1. Al2S3 (Cc), T/K = 300: r2SCAN frequency at 50% cumulative lattice thermal conductivity 59 cm⁻¹, frequency at 90% cumulative lattice thermal conductivity 150 cm⁻¹
2. BaZn3Sn4O12 (Im-3), T/K = 300: r2SCAN frequency at 50% cumulative lattice thermal conductivity 82 cm⁻¹, frequency at 90% cumulative lattice thermal conductivity 210 cm⁻¹
3. BaCaGe (P4/nmm), at 600 K: r2SCAN frequency at 50% cumulative lattice thermal conductivity 56 cm⁻¹, frequency at 90% cumulative lattice thermal conductivity 180 cm⁻¹
4. Mn2(SO4)3 (R-3), T/K = 300: r²SCAN+U frequency at 50% cumulative lattice thermal conductivity 47 cm⁻¹
5. ZnAl2Te2Se2 (P1), at 600 K: r²SCAN+rVV10 frequency at 50% cumulative lattice thermal conductivity 38 cm⁻¹, frequency at 90% cumulative lattice thermal conductivity 76 cm⁻¹
6. Cs3BiO3 (P2_13), T/K = 300: r²SCAN+rVV10 frequency at 50% cumulative lattice thermal conductivity 20 cm⁻¹, frequency at 90% cumulative lattice thermal conductivity 61 cm⁻¹
7. Cs2K2TeO5 (P4_2/mnm), T/K = 300: r2SCAN frequency at 50% cumulative lattice thermal conductivity 35 cm⁻¹, frequency at 90% cumulative lattice thermal conductivity 232 cm⁻¹
8. BaIn2P2 (P2_1/m), T/K = 600: r²SCAN+rVV10 frequency at 50% cumulative lattice thermal conductivity 42 cm⁻¹, frequency at 90% cumulative lattice thermal conductivity 100 cm⁻¹